Computed values

Task: estimate the HSE06 result for C₁₃H₁₅Cl₂NO₃Ru [P1̄].
Answer: calculated direct gap E_g^dir 3.99 eV and calculated E_g^SOC 3.90 eV